According to r2SCAN, LaZrCo (P4/nmm) has a theoretical Eg of 0.00 eV.